| compound | space group | expt. | method | result |
|---|---|---|---|---|
| Ag3 Se2 Tl1 | C2/m | - | DFT (PBE) | density 7.71 g/cm^3; signed distance to the hull of all other phases (positive above) -6 meV/atom; cohesive energy E_c 2.64 eV atom⁻¹ |
| Ba1 Ir2 P2 | I4/mmm | - | r2SCAN+rVV10 | density 9.83 g/cm^3; signed distance to the hull of all other phases (positive above) 22 meV/atom; cohesive energy E_c 5.87 eV atom⁻¹; total density of states (TDOS) at E_F 0.48 per eV per atom |
| Gd1 Na2 O4 | Pmmm | - | DFT (r2SCAN) | density 4.39 g/cm^3; signed distance to the hull of all other phases (positive above) 192 meV/atom; cohesive energy E_c 4.37 eV atom⁻¹; total density of states (TDOS) at E_F 0.08 per eV per atom |
| RbNbO3 | R3m | - | DFT (r2SCAN) | density 5.48 g/cm^3; signed distance to the hull of all other phases (positive above) 28 meV/atom; cohesive energy E_c 5.84 eV atom⁻¹ |
| Ca2SiSe4 | Pnma | - | DFT (r2SCAN) | density 3.54 g/cm^3; signed distance to the hull of all other phases (positive above) 1 meV/atom; cohesive energy E_c 4.26 eV atom⁻¹ |
| zirconium silicon telluride | P4/nmm | density = 6.309 g/cm³ (tetragonal, X-ray density from lattice parameters) | optB88-vdW | density 6.03 g/cm^3; total density of states (TDOS) at E_F 0.23 per eV per atom |
| Ag4 Pd1 Sr1 | Cmmm | - | DFT (r2SCAN) | density 8.28 g/cm^3; total density of states (TDOS) at E_F 0.305 per eV per atom |
| K2Si2O5 | R3 | K2Si2O5 (phase not stated): density = 2.456 g/cm³ (298 K) | DFT (r2SCAN) | density 2.68 g/cm^3; cohesive energy E_c 5.52 eV atom⁻¹ |
| Cs1 Cu1 Se4 | P21 | - | DFT (r2SCAN) | density 4.50 g/cm^3; cohesive energy E_c 2.93 eV atom⁻¹ |
| Bi1 Na1 O6 Te2 | R3 | - | DFT (r2SCAN) | density 5.28 g/cm^3; cohesive energy E_c 3.74 eV atom⁻¹ |
| cesium hexachloroniobate(V) | R-3m | - | r2SCAN+rVV10 | density 3.11 g/cm^3; signed distance to the hull of all other phases (positive above) 18 meV/atom; cohesive energy E_c 3.77 eV atom⁻¹ |
| Cr1 Li2 O3 | P21/m | - | r2SCAN+U | density 3.19 g/cm^3; signed distance to the hull of all other phases (positive above) 16 meV/atom |
| Au2 Ba1 Te2 | Pnma | - | r2SCAN+rVV10 | density 9.06 g/cm^3; signed distance to the hull of all other phases (positive above) 49 meV/atom; cohesive energy E_c 3.80 eV atom⁻¹ |
| Ta | Im-3m | density = 16.6 g/cm³ (bulk), a = 3.303 Å (body-centered cubic, 293 K) | DFT (LDA) | density 17.36 g/cm^3; average nearest-neighbor distance 2.822 angstrom; unit-cell edge length a 3.259 angstrom; mean Ta-site bond distance (CN = 8) 2.822 angstrom |
| Cu1 Pd2 Sn1 | P4/mmm | Cu1 Pd2 Sn1 (cabriite): density = 10.7 g/cm³ | DFT (r2SCAN) | density 10.68 g/cm^3; signed distance to the hull of all other phases (positive above) 44 meV/atom; cohesive energy E_c 4.19 eV atom⁻¹; total density of states (TDOS) at E_F 0.36 per eV per atom |
| Cr2 O6 Th1 | Fddd | - | r2SCAN+rVV10 | density 6.69 g/cm^3; signed distance to the hull of all other phases (positive above) 108 meV/atom; cohesive energy E_c 6.25 eV atom⁻¹ |
| Cr1 Gd2 O4 | Cmce | - | r2SCAN+U | density 7.67 g/cm^3; signed distance to the hull of all other phases (positive above) 80 meV/atom |
| Ba2 F13 Lu3 | C2/m | - | DFT (PBE) | density 6.48 g/cm^3; cohesive energy E_c 5.67 eV atom⁻¹ |
| B1 S3 Tl3 | P21/m | - | r2SCAN+rVV10 | density 6.92 g/cm^3; signed distance to the hull of all other phases (positive above) -13 meV/atom; cohesive energy E_c 3.74 eV atom⁻¹ |
| HfNb | Pm-3m | - | DFT (PBEsol) | density 11.76 g/cm^3; average nearest-neighbor distance 2.920 angstrom; unit-cell edge length a 3.372 angstrom; closest interatomic contact involving niobium 2.920 angstrom |
| In1 Pd3 Se2 Tl1 | R-3m | - | DFT (PBE) | density 8.83 g/cm^3; signed distance to the hull of all other phases (positive above) 54 meV/atom; cohesive energy E_c 3.35 eV atom⁻¹; total density of states (TDOS) at E_F 0.47 per eV per atom |
| B2 Fe2 Th1 | Fddd | - | DFT (r2SCAN) | density 9.56 g/cm^3; signed distance to the hull of all other phases (positive above) 72 meV/atom; cohesive energy E_c 5.79 eV atom⁻¹; total density of states (TDOS) at E_F 0.37 per eV per atom |
| Mg1 Ni4 Yb1 | F-43m | - | r2SCAN+rVV10 | density 8.82 g/cm^3; signed distance to the hull of all other phases (positive above) -24 meV/atom; cohesive energy E_c 4.21 eV atom⁻¹; total density of states (TDOS) at E_F 1.14 per eV per atom |
| Ag2 Au2 Ba3 Li2 | I4/mmm | - | DFT (PBE) | density 6.69 g/cm^3; signed distance to the hull of all other phases (positive above) 55 meV/atom; cohesive energy E_c 2.63 eV atom⁻¹; total density of states (TDOS) at E_F 0.71 per eV per atom |